Computed values

- Ni3AgO [Pm-3m]: DFT (r2SCAN) nearest-neighbour Ni–O distance 1.92 angstrom, nearest-neighbour Ni–Ag distance 2.72 angstrom
- Pd7Zr [No. 225]: DFT (r2SCAN) closest Pd–Pd contact distance 2.80 angstrom, nearest-neighbour Zr–Pd distance 2.80 angstrom
- CeNa3Br6 [No. 146]: r2SCAN+U nearest-neighbour Ce–Br distance 2.92 angstrom, nearest-neighbour Na–Br distance 2.93 angstrom
- BiCmV2O8 [No. 119]: DFT (r2SCAN) nearest-neighbour V–O distance 1.71 angstrom, nearest-neighbour Bi–O distance 2.39 angstrom, Cm–O nearest-neighbor distance 2.39 angstrom
- HgSO4 [No. 31]: DFT (r2SCAN) nearest-neighbour S–O distance 1.48 angstrom, nearest-neighbour Hg–O distance 2.25 angstrom
- Ba2LuPaO6 [Fm-3m]: DFT (r2SCAN) nearest-neighbour Pa–O distance 2.17 angstrom, nearest-neighbour Lu–O distance 2.19 angstrom, nearest-neighbour Ba–O distance 3.08 angstrom
- AlCr6P [No. 200]: DFT (r2SCAN) closest Cr–Cr contact distance 2.22 angstrom, nearest-neighbour Cr–P distance 2.53 angstrom, nearest-neighbour Cr–Al distance 2.56 angstrom
- CeLi4O4 [No. 63]: DFT (r2SCAN) nearest-neighbour Li–O distance 1.88 angstrom, nearest-neighbour Ce–O distance 2.13 angstrom
- Li4CuMn3(PO4)4 [Pm]: r2SCAN+U nearest-neighbour P–O distance 1.52 angstrom, nearest-neighbour Cu–O distance 1.96 angstrom, nearest-neighbour Li–O distance 2.06 angstrom, nearest-neighbour Mn–O distance 2.09 angstrom
- C6H5O3N [No. 4]: r2SCAN+rVV10 nearest-neighbour H–N distance 1.04 angstrom, nearest-neighbour H–O distance 1.04 angstrom, nearest-neighbour C–H distance 1.08 angstrom, nearest-neighbour C–O distance 1.24 angstrom, nearest-neighbour C–N distance 1.33 angstrom
- CuLa2NaS4 [No. 63]: r2SCAN+rVV10 nearest-neighbour Cu–S distance 2.33 angstrom, nearest-neighbour La–S distance 2.80 angstrom, nearest-neighbour Na–S distance 3.08 angstrom
- HfTi2B4 [Immm]: DFT (r2SCAN) closest B–B contact distance 1.81 angstrom, nearest-neighbour Ti–B distance 2.36 angstrom, nearest-neighbour Hf–B distance 2.47 angstrom
- Bi2AgRh2Mg5 [No. 127]: DFT (r2SCAN) nearest-neighbour Mg–Rh distance 2.60 angstrom, nearest-neighbour Rh–Bi distance 2.84 angstrom, nearest-neighbour Mg–Ag distance 2.89 angstrom
- Fe4NiPt4 [I4/mmm]: DFT (r2SCAN) nearest-neighbour Ni–Pt distance 2.63 angstrom, nearest-neighbour Fe–Pt distance 2.65 angstrom
- Hf5Ge2Si2 [Cmce]: DFT (r2SCAN) closest Si–Si contact distance 2.50 angstrom, nearest-neighbour Hf–Si distance 2.73 angstrom, nearest-neighbour Hf–Ge distance 2.74 angstrom
- TiRhSi2 [Pnma]: DFT (r2SCAN) nearest-neighbour Rh–Si distance 2.36 angstrom, nearest-neighbour Ti–Si distance 2.69 angstrom